First-principles data

Crystal & Symmetry & Case & Functional & Remark & Result \\
\hline
Ge2Te5 & C2/m & +3.6% shear strain between [100] and [010] & DFT-LDA & - & theoretical smallest valence-to-conduction band gap at the same k-point 0.259 eV \\
tetragonal Hf1 P4 S12 & I4$_{1}$/a & 300 K & r²SCAN & - & intragranular κ$_{lat}$ along the a axis (grain size 100 nm) 0.46 W/mK; lattice thermal conductivity along the b axis within a single 100 nm grain 0.46 W/mK; c-axis lattice thermal conductivity of a single 100 nm grain 0.79 W/mK \\
C24H22K2O12P4 & P-1 & - & r²SCAN+rVV10 & - & C11 24.4 GPa; C12 19.0 GPa; C13 21.1 GPa; C22 33.4 GPa; C23 21.8 GPa; C33 68.9 GPa \\
monoclinic Ca1 F8 Sb2 & C2/m & - & r²SCAN+SOC & - & SOC-induced valence-band spin splitting 0.00 meV; coefficient α of the SOC-induced valence-band spin splitting 0.00 eV Å; magnitude of the conduction-band spin splitting 0.00 meV; conduction band spin splitting parameter α$_{c}$ 0.00 eV Å \\
K6H4IBr & C2/m & - & r²SCAN & - & V/N 29 Å³ per atom \\
V4Cr5 & I4/mmm & - & r²SCAN & - & net spin moment 0.0 Bohr magnetons per atom \\
trigonal thallium lead neptunium chloride TlPbNpCl$_{6}$ & P$\bar{3}$1c & - & HSE & - & theoretical bandgap energy 3.7 eV \\
Hf3Zr2C4N & R3m & - & MACE-MPA-0 (machine-learned potential) & - & frequency of the lowest Γ-point optical mode (negative values denote imaginary frequencies) 81.69 cm-1 \\
monoclinic thallium calcium fluoride Tl$_{2}$Ca$_{3}$F$_{8}$ & C2/m & - & r²SCAN+rVV10 & - & V/N 19 Å³ per atom \\
tetragonal intermetallic Ba$_{2}$InBi$_{4}$ & I4/mmm & - & r²SCAN+rVV10 & - & absorptive part of the interband relative permittivity at 3 eV 6.3; absorptive part of the interband relative permittivity at 5 eV 4.7 \\
interface between Zn(0001) and TaN-ended Ta$_{2}$N($\bar{1}$2$\bar{1}$1) & - & - & r²SCAN+rVV10 & - & reversible work per unit area to separate the interface into two free surfaces 2.56 J/m²; equilibrium interface separation d$_{eq}$ 2.16 Å \\
Ag2MgSnSe4 & I-42m & (001) surface & r²SCAN+rVV10 & - & surface ionisation energy 5.4 eV \\
tetragonal Ba4 Ge1 P1 & P4/mmm & - & r²SCAN & - & DOS within ~0.2 eV of E$_{F}$ 0.629 states/eV per atom \\
(110)-oriented tetragonal B2 Fe5 Si1 surface & I4/mcm & - & r²SCAN & - & surface energy σ 2.4 J/m² \\
tetragonal intermetallic Sc$_{4}$Mg$_{3}$Ni & P4/mmm & - & r²SCAN & - & number of 3d electrons per scandium atom in filled states 2.0; centroid of the occupied Sc 3d PDOS (E$_{F}$ = 0) -1.34 eV; number of 3d electrons per nickel atom in filled states 8.9; centroid of the occupied Ni 3d PDOS (E$_{F}$ = 0) -2.19 eV \\
monoclinic Ba2 Ge1 Pd6 Sb1 & C2/m & - & r²SCAN & - & absorptive part of the interband relative permittivity at 0.5 eV 41; absorptive part of the interband relative permittivity at 0.75 eV 28; absorptive part of the interband relative permittivity at 1 eV 18; absorptive part of the interband relative permittivity at 1.25 eV 18; absorptive part of the interband relative permittivity at 1.5 eV 16; absorptive part of the interband relative permittivity at 2 eV 17 \\
Ba2CuO2Cl & R-3m & at 300 K & r²SCAN & - & force from third-order IFCs as % of that from second-order IFCs at classical thermal displacements 22; percentage contribution of four-phonon processes to the scattering of heat-carrying phonons 11; percent of lattice heat conduction due to interband phonon tunneling 3 \\
cubic lithium yttrium platinum germanide LiYPtGe & F$\bar{4}$3m & - & r²SCAN+SOC & - & SOC-induced valence-band spin splitting 54 meV; magnitude of the conduction-band spin splitting 0.00 meV \\
rhombohedral C1 Ge1 Sc2 & R3m & - & r²SCAN-L & - & heat of formation -0.7 eV per atom \\
Ge(111)–ZrB$_{2}$ interface & - & - & r²SCAN & - & interfacial energy γ 1.70 J/m² \\
tetragonal Ag1 Au1 B2 S4 & I$\bar{4}$ & - & HSE & - & theoretical bandgap energy 2.7 eV \\
orthorhombic intermetallic Ca$_{2}$MgBi$_{2}$ & Cmc2$_{1}$ & - & r²SCAN+rVV10 & - & Ca root mean square displacement (1D RMSD) at 0 K 0.059 Å; Mg root mean square displacement (1D RMSD) at 0 K 0.062 Å; Bi root mean square displacement (1D RMSD) at 0 K 0.038 Å \\
monoclinic Cr1 P1 Se4 & C2/m & - & r²SCAN+rVV10 and PBEsol+U & - & highest polar LO phonon frequency 465 cm-1 \\
hexagonal boron nitride & - & defect pair of a carbon atom occupying a nitrogen lattice site and a carbon atom occupying a nitrogen lattice site (C$_{N}$–C$_{N}$) & PBE0 & - & binding energy E$_{b}$ ((C$_{N}$–C$_{N}$)$^{•}$ from C$_{N}^{×}$ + C$_{N}^{•}$, positive = bound) 0.10 eV; binding energy E$_{b}$ ((C$_{N}$–C$_{N}$)$^{×}$ from C$_{N}^{×}$ + C$_{N}^{×}$, positive = bound) -0.15 eV; binding energy E$_{b}$ ((C$_{N}$–C$_{N}$)′ from C$_{N}$′ + C$_{N}^{×}$, positive = bound) 0.15 eV; binding energy E$_{b}$ ((C$_{N}$–C$_{N}$)′′ from C$_{N}$′ + C$_{N}$′, positive = bound) -1.23 eV \\
V14MoAl & Cmmm & - & r²SCAN & - & mean Bader atomic volume of vanadium 13.2 Å3; mean Bader atomic volume of molybdenum 19.5 Å3; mean Bader atomic volume of aluminum 14.7 Å3 \\
Zr2S & P63/mmc & -1.5% uniaxial strain along [0001] & GFN1-xTB (tight binding) & without LO-TO splitting & top zone-centre optical mode 165 cm-1 \\
orthorhombic zinc platinum oxide ZnPtO$_{3}$ & Cmmm & - & MACE-MPA-0 (machine-learned potential) & - & frequency of the lowest Γ-point optical mode (negative values denote imaginary frequencies) 89.87 cm-1 \\
orthorhombic terbium neptunium nitride Tb$_{2}$NpN$_{4}$ & Pbam & - & HSE & 4f levels left out & theoretical minimum direct band gap 2.63 eV \\
hexagonal potassium cobalt chloride KCoCl$_{3}$ & P6$_{3}$/mmc & - & r²SCAN+U & - & energy above the convex hull 22 meV atom⁻¹; calculated density 2.75 g/cm^3 \\
monoclinic Al2 O7 Si2 & C2/c & 600 K & r²SCAN & - & lattice thermal conductivity along the a axis 9.4 W/mK; κ$_{L}$ along b 8.9 W/mK; κ$_{L}$ along c 10 W/mK \\
trigonal tellurium disulfide & P$\bar{3}$m1 & - & HSE & - & theoretical minimum direct band gap 0.84 eV; theoretical band-gap energy (incl. SOC) 0.57 eV; theoretical E$_{g}$^dir (with SOC) 0.72 eV \\
monoclinic potassium copper vanadium chloride K$_{2}$CuVCl$_{6}$ & C2 & - & r²SCAN+U+rVV10 & - & electron DOS effective mass 2.0 mₑ; conduction-band effective DOS at 300 K 7.2e+19 per cm³; energy of the next same-spin conduction band above the lowest conduction band 1.37 eV; energy separation to the opposite-spin conduction band minimum 1.56 eV; effective hole mass 5.8 mₑ; hole density-of-states effective mass 6.2 mₑ \\